crystal	symmetry	method	result
Br2Cl4Cs2Se	I4/mmm	WC	cell volume (18 atoms) 558.0 Å³
RbPaV2O8	P-3m1	r2SCAN meta-GGA	unit-cell volume 230.0 Å³; number of atoms in the cell 12
tin thiohypodiphosphate	R-3	optB86b-vdW	conventional cell volume (hexagonal axes) 721.2 Å³; number of atoms in the cell 30; volume per atom 24.04 Å³
TiSnS4	P3m1	PBE+D3(BJ)	unit cell volume (6 atoms) 123.8 Å³
AcBiNb2O8	C2	r2SCAN meta-GGA	unit cell volume 336.7 Å³; number of formula units Z 2
Co3NbSi3Ta2	Pnma	r2SCAN meta-GGA	volume of the unit cell 470.9 Å³; number of atoms in the cell 36
As3Ga2In3Sb2	Imm2	r2SCAN meta-GGA	conventional cell volume 572.8 Å³; number of formula units Z 2
CaCoMnSi2	P4/nmm	r2SCAN meta-GGA	volume of the conventional unit cell 159.5 Å³; number of atoms in the cell 10
Al2LiNaSe4	C2221	r2SCAN meta-GGA	volume of the unit cell 817.6 Å³; number of formula units Z 4
CaMgYZn	P4mm	DFT (PBEsol)	conventional cell volume (4 atoms) 101.9 Å³
IrNi2	I4/mmm	PET-OMAD-S (machine-learned potential)	unit cell volume 70.18 Å³; number of formula units Z 2
BiSbTe3	Cm	PBE+D3(BJ)	cell volume 634.9 Å³; number of formula units Z 4; volume per atom 31.74 Å³
Al2CaO6Ti	R3	MS-PBEl	cell volume V (hexagonal axes) 303.6 Å³; number of formula units Z 3
fcc titanium	-	DFT (PBE)	cell volume V (4 atoms) 69.36 Å³
AuCa2P2	C2/m	r2SCAN meta-GGA	volume of the unit cell 436.6 Å³; number of formula units Z 4
CsN4RbTaV	I-4	r2SCAN+rVV10	volume of the unit cell (Z = 2) 300.3 Å³; volume per atom 18.77 Å³